compound & symmetry & method & remark & result \\
\hline
Sr$_2$Ti$_2$O$_5$ & #123 & r2SCAN+U & the magnetic order is undecided & magnetic moment 0.38 μB/formula unit \\
Al$_5$O$_3$F$_9$ & #167 & r2SCAN meta-GGA & - & magnetic moment 0.00 μB per formula unit \\
Sr5Ti4MoO15 & Cmmm & r2SCAN+U & - & magnetic moment 0.00 μB/formula unit \\
La$_2$FeS$_4$ & #12 & r2SCAN+rVV10 & - & magnetic moment 0.00 μB/formula unit \\